Crystal; Symmetry; Case; Functional; Result
Mg2NbN3; C2/c; -; r²SCAN, harmonic; "upper-to-lower edge frequency ratio of the lowest phonon band gap (r2SCAN, 1 if no gap) 1; E_ZPE (r2SCAN) 76.5 meV atom⁻¹; r2SCAN vibrational entropy at 298 K 90.0 J/(mol K)"
CsTlBa2V2O8; P21; -; r²SCAN, harmonic; "upper-to-lower edge frequency ratio of the lowest phonon band gap (r2SCAN, 1 if no gap) 1.43; E_ZPE (r2SCAN) 56.2 meV atom⁻¹; r2SCAN vibrational entropy at 298 K 410 J/(mol K)"
Mg2HgSe3; Cc; -; r²SCAN+rVV10, harmonic; "upper-to-lower edge frequency ratio of the lowest phonon band gap (r2SCAN, 1 if no gap) 1.54; E_ZPE (r2SCAN) 30.2 meV atom⁻¹; r2SCAN vibrational entropy at 298 K 229.8 J/(mol K)"
TiFeSb; F-43m; -; r²SCAN, harmonic; "upper-to-lower edge frequency ratio of the lowest phonon band gap (r2SCAN, 1 if no gap) 1.06; E_ZPE (r2SCAN) 34.2 meV atom⁻¹; r2SCAN vibrational entropy at 298 K 91.5 J/(mol K)"
Ta2Te2S; P21/m; -; r²SCAN, harmonic; "upper-to-lower edge frequency ratio of the lowest phonon band gap (r2SCAN, 1 if no gap) 1.26; E_ZPE (r2SCAN) 30.0 meV atom⁻¹; r2SCAN vibrational entropy at 298 K 179.5 J/(mol K)"
Ti2CN; R-3m; -; r²SCAN, harmonic; "upper-to-lower edge frequency ratio of the lowest phonon band gap (r2SCAN, 1 if no gap) 1.1; E_ZPE (r2SCAN) 78.6 meV atom⁻¹; r2SCAN vibrational entropy at 298 K 54.8 J/(mol K)"
BaZn; Pm-3m; -; r²SCAN, harmonic; "upper-to-lower edge frequency ratio of the lowest phonon band gap (r2SCAN, 1 if no gap) 1; E_ZPE (r2SCAN) 12.8 meV atom⁻¹; r2SCAN vibrational entropy at 298 K 107.2 J/(mol K)"
Hf2Nb2Fe4Ge3Si4; I4/mmm; -; r²SCAN, harmonic; "upper-to-lower edge frequency ratio of the lowest phonon band gap (r2SCAN, 1 if no gap) 1.2; E_ZPE (r2SCAN) 41.9 meV atom⁻¹; r2SCAN vibrational entropy at 298 K 398 J/(mol K)"
Y5GaS4; I4/m; element: Y; r²SCAN, harmonic; "upper-to-lower edge frequency ratio of the lowest phonon band gap (r2SCAN, 1 if no gap) 1.09; E_ZPE (r2SCAN) 34.6 meV atom⁻¹; r2SCAN vibrational entropy at 298 K 306 J/(mol K); average vibrational frequency of Y (r2SCAN) 139 cm⁻¹; Y-sublattice mean force constant at the r2SCAN level 114 N/m; r2SCAN rms vibrational amplitude of Y per Cartesian direction at 0 K 0.0391 Å"
HfAl8C7; R-3m; -; r²SCAN, harmonic; "upper-to-lower edge frequency ratio of the lowest phonon band gap (r2SCAN, 1 if no gap) 1.04; E_ZPE (r2SCAN) 85.1 meV atom⁻¹; r2SCAN vibrational entropy at 298 K 219 J/(mol K)"
MgGaAlO4; P4122; -; r²SCAN, harmonic; "upper-to-lower edge frequency ratio of the lowest phonon band gap (r2SCAN, 1 if no gap) 1; E_ZPE (r2SCAN) 82.4 meV atom⁻¹; r2SCAN vibrational entropy at 298 K 91.0 J/(mol K)"
Hf2ZnN; Cmcm; element: Zn; r²SCAN, harmonic; "upper-to-lower edge frequency ratio of the lowest phonon band gap (r2SCAN, 1 if no gap) 2.04; E_ZPE (r2SCAN) 43.0 meV atom⁻¹; r2SCAN vibrational entropy at 298 K 120.0 J/(mol K); average vibrational frequency of Zn (r2SCAN) 148 cm⁻¹; Zn-sublattice mean force constant at the r2SCAN level 94 N/m"